With r2SCAN+rVV10, we obtain for AgAl5Se8 (F-43m) a cell volume of 1212 Å³, a number of atoms in the cell of 56 and a volume per atom of 21.65 Å³. With r²SCAN, we obtain for the silver chromium niobium sulfide Ag2Cr3NbS8 (P2/m) a cell volume (Z = 1) of 271.7 Å³ and a volume per atom of 19.41 Å³. Calculations on SrPdTe (I41md) with r2SCAN+rVV10 yield a cell volume (Z = 4) of 321.4 Å³ and a volume per atom of 26.78 Å³. Calculations on RbReO4 (Pnma) with r2SCAN+rVV10 yield a cell volume (24 atoms) of 418.3 Å³ and a volume per atom of 17.43 Å³. Calculations on the lead mercury selenide PbHgSe2 (C2/m) with MACE-MPA-0 (machine-learned potential) yield a cell volume of 433.2 Å³, a number of atoms in the cell of 16 and a volume per atom of 27.07 Å³. Calculations on the magnesium rhodium boride Mg2RhB6 (Pmma) with r²SCAN yield a cell volume of 168.3 Å³ and a number of formula units Z of 2. With r2SCAN+D4, we obtain for indium gallium zinc oxide (R3m) a cell volume (hexagonal axes) of 242.7 Å³ and a number of formula units Z of 3. With PET-OMat-S+D3(BJ) (machine-learned potential), we obtain for the magnesium mercury cadmium selenide Mg2HgCdSe4 (P3) a cell volume of 658.8 Å³ and a number of formula units Z of 3. Calculations on calcite-type InBO3 (R-3c) with r²SCAN yield a cell volume (hexagonal axes, Z = 6) of 316.0 Å³. Calculations on 1T-chromium ditelluride with optB88-vdW yield a cell volume of 80.63 Å³ and a number of formula units Z of 1. Calculations on intermetallic CeAmIn6 (P4/mmm) with r²SCAN yield a cell volume (Z = 1) of 205.7 Å³ and a volume per atom of 25.71 Å³. Calculations on KNa2As (Pmmn) with HSE03 yield a cell volume (Z = 2) of 240.7 Å³. Calculations on the sodium tantalum niobium oxide Na2TaNbO6 (R3) with WC yield a cell volume (hexagonal axes) of 357.6 Å³ and a number of formula units Z of 3. With GGA-PBEsol, we obtain for intermetallic Fe3Ir4Ga (P4/mmm) a cell volume of 106.1 Å³, a number of formula units Z of 1 and a volume per atom of 13.26 Å³. Calculations on ScAs3Se2Te4 (R3m) with vdW-DF-cx yield a cell volume (hexagonal axes, 30 atoms) of 788.0 Å³. Calculations on delta-hafnium(III) nitride with GGA-PBEsol yield a cell volume (Z = 4) of 90.92 Å³. Calculations on CrAmTeO6 (P-31c) with r2SCAN+U yield a cell volume (Z = 2) of 233.3 Å³. With PET-MAD-S 1.6 (machine-learned potential), we obtain for the rubidium indium bismuth bromide Rb2InBiBr6 (R3) a cell volume (hexagonal axes, Z = 3) of 1192 Å³ and a volume per atom of 39.75 Å³. Calculations on intermetallic Hg2Ag3 (C2/m) with HSE yield a cell volume of 193.4 Å³ and a number of formula units Z of 2. Calculations on Ge2ScSbTe5 (Cm) with MACE-MPA-0 (machine-learned potential) yield a cell volume of 564.3 Å³, a number of atoms in the cell of 18 and a volume per atom of 31.35 Å³. With MACE-MPA-0 (machine-learned potential), we obtain for intermetallic WTa (P21/m) a cell volume (Z = 2) of 68.23 Å³. Calculations on rhombohedral elemental phosphorus with PBE+D3(BJ) yield a cell volume (hexagonal axes) of 89.50 Å³ and a number of atoms in the cell of 6. Calculations on CrBiO3 (Pm-3m) with r²SCAN yield a cell volume (5 atoms) of 57.19 Å³ and a volume per atom of 11.44 Å³. Calculations on ScAs3Se4Te2 (Cm) with rVV10 yield a cell volume (Z = 2) of 537.4 Å³.